DFT results

When BaSm2ZnSe5 [I4/mcm] is calculated with r2SCAN+rVV10, the average volume per atom is 25.6 Å³/atom. When orthorhombic Ru₅CuAl₆ [Immm] is calculated with r2SCAN, the volume-normalised absorption cross-section of a small spherical particle in water over 400–700 nm is 18 μm²/μm³ and the volume-normalised absorption cross-section of a small spherical particle in water over 700–1350 nm is 8.7 μm²/μm³. When rhombohedral Sc₂Fe₃Ir [R3̄m] is calculated with r2SCAN, the DOS at the Fermi level (SOC included) is 0.39 per eV per atom and the E_coh with spin-orbit coupling is 5.18 eV/atom. When half-Heusler GdNiSb is calculated with r2SCAN, the electron DOS effective mass is 3.2 m₀, the effective density of states in the conduction band at 300 K is 1.4e+20 cm^-3, the energy separation to the next conduction band of the same spin is 1.12 eV, the hole effective mass is 0.36 m₀, the m*_DOS,h is 0.95 m₀ and the effective valence band density of states (300 K) is 2.3e+19 cm^-3. We ran r2SCAN+rVV10 with HSE06 band edges on the P3₁21 Se (101̄0)/Fd3̄m C (111) interface and found that its valence band offset ΔEv (positive if lower in C) is 0.80 eV and its conduction band offset ΔEc (positive if lower in C) is -2.93 eV. We ran r2SCAN on monoclinic Al₃PAsSb [Cm] and found that its lowest ω_opt(Γ) (< 0 if imaginary) is 84.84 cm-1, its average lattice thermal conductivity at 300 K is 36.95 W/(m·K) and its isotropic average of the lattice thermal conductivity tensor at 300 K in the absence of isotopic disorder is 37.50 W/(m·K). We ran BEEF-vdW on rhombohedral La₂PtAl₃ [R3̄m] and found that its E_f is -0.74 eV/atom. When amorphous As₂₃Ge₂₇S₁₉Se₃₁ is calculated with r2SCAN with HSE06's shift (remark: a learned potential made the glass; this method failed a lab check: Tauc gap, between like materials), the calculated E_Tauc is 1.52 eV. When ScCo [Pm-3m] is calculated with r2SCAN, the Im ε_inter at ħω = 0.5 eV is 7.9, the Im ε_inter at ħω = 0.75 eV is 20, the Im ε_inter at ħω = 1 eV is 30, the Im ε_inter at ħω = 1.25 eV is 27, the Im ε_inter at ħω = 1.5 eV is 24 and the Im ε_inter at ħω = 2 eV is 17. We ran r2SCAN+SOC on electrons in Sr3AlO4F [I4/mcm] and found that its thermoelectric power at 600 K and a carrier density of 1e+18 cm⁻³ is -473 μV K⁻¹, its thermoelectric power at 600 K and a carrier density of 1e+19 cm⁻³ is -279 μV K⁻¹, its thermoelectric power at 600 K and a carrier density of 1e+20 cm⁻³ is -111 μV K⁻¹ and its thermoelectric power at 600 K and a carrier density of 1e+21 cm⁻³ is -59 μV K⁻¹. When orthorhombic V₅Fe₆Ni [Immm] is calculated with r2SCAN, the Vzz(Ni) is -1.46 ×10²¹ V/m², the asymmetry parameter η of the Ni EFG tensor is 0.88, the Ni quadrupolar coupling magnitude is 5.74 MHz and the highest zero-field quadrupole resonance frequency of the Ni nuclei is 3.22 MHz. When triclinic C₈H₁₂Cl₂N₂O₂ [P1̄] is calculated with HSE06, the calculated Eg is 5.11 eV.